Computed values

When antisite sulfur on the mercury sublattice (SHg) in HgCd3S4 (P-43m, #215) (at the chemical potential limit most favorable to the defect) is calculated with r²SCAN+rVV10 with HSE06 band edges, the formation energy with Fermi level in mid gap is 2.06 eV.
We ran r²SCAN+rVV10 with HSE06 band edges on a fluorine dopant on an oxygen site (FO) in indium formate (P6_3, #173) (equilibrated with the material's decomposition phases, lattice site 6c (0.02, 0.58, 0.76)) and found that its formation energy with Fermi level in mid gap is 2.32 eV.
We ran r²SCAN+rVV10 with HSE06 band edges on a tellurium monovacancy (VTe) in Ag2MgSiTe4 (I-42m, #121) (at the chemical potential limit most favorable to the defect) (remark: further charges may be stable) and found that its formation energy with Fermi level in mid gap is 2.40 eV.
When a silver dopant on a potassium site (AgK) in beta-dipotassium carbonate (Wyck. 4e, frac. coords 0 0.33 0.25, defect's lowest-energy growth limit) is calculated with r²SCAN with HSE06 band edges, the formation energy with Fermi level in mid gap is 0.49 eV.